{"compound": "HfNiSi", "space_group": "F-43m", "method": "GW (G₀W₀@PBEsol)", "calculated direct band gap [eV]": 1.801}
{"compound": "MnPO4", "space_group": "Pnma", "method": "r2SCAN+U+rVV10", "calculated E_g (direct) [eV]": 1.48}
{"compound": "zinc-blende Si₀.₅Ge₀.₅", "method": "PET-OMAD-S (machine-learned potential)", "B_0 [GPa]": 77}
{"compound": "Hf3TiC4", "space_group": "Pm-3m", "method": "GGA-PBE", "density of states within about 0.4 eV of the Fermi energy [states/eV per atom]": 0.157, "enthalpy of mixing ΔH_mix from the Fm3̄m end members TiC and HfC [meV per atom]": 45.08}
{"compound": "Ag4Hf3S8", "space_group": "P4332", "method": "r²SCAN", "magnetic moment [μ_B/atom]": 0.0}
{"compound": "ordered Ga₀.₅Al₀.₅P₀.₅Sb₀.₅", "space_group": "P3m1, no. 156", "system": "applied [11̄00]–[0001] shear of +2.25%", "method": "MACE-MPA-0 (machine-learned potential)", "lowest zone-center optical phonon frequency (negative if imaginary) [1/cm]": 65.06}
{"compound": "LiAgGe2Te3", "space_group": "R3m", "method": "r2SCAN+rVV10", "cell volume per atom [Å3/atom]": 25}
{"compound": "potassium manganese iron oxide KMnFeO₄", "space_group": "P1, no. 1", "method": "r2SCAN+U", "volumetric mass density [g/cc]": 3.76, "decomposition energy ΔE_d (compound minus competing phases) [meV per atom]": -12}